Calculations on ErVB4 (Pbam) with r²SCAN yield a zz component of the V electric-field-gradient tensor in its principal axis system of 5.65 ×10²¹ V/m², a (Vxx − Vyy)/Vzz at the V site of 0.87, an unsigned quadrupole coupling constant (QCC) of V of 7.11 MHz and a highest V NQR frequency of 1.40 MHz.
With r²SCAN, we obtain for tetragonal MgCdZnAs2 (No. 142) a bulk modulus B of 55 GPa.
With HSE06, we obtain for SrO2 (I4/mmm) (-1% uniaxial strain along [100]) a calculated E_gap of 4.6 eV.
Calculations on hexagonal PrAuSn (No. 186) with r2SCAN with spin–orbit coupling (remark: The undoped crystal's own electrons and holes change the coefficient by 10 μV/K or more up to 10²⁰ per cm³ at 300 K, up to 10²⁰ at 600 K and up to 10²⁰ at 900 K, and the second set's often at heavier doping and lower temperature too. Those values, of which some even have their sign reversed, hang on the overlap, and on giving electrons and holes the same relaxation time. r2SCAN can close a real gap. In the DFT code and without spin-orbit coupling, HSE06 gives these bands no gap) yield an intrinsic Seebeck coefficient at room temperature of -19 μV/K, an intrinsic Seebeck coefficient at 600 K of -19 μV/K and an intrinsic Seebeck coefficient at 900 K of -20 μV/K.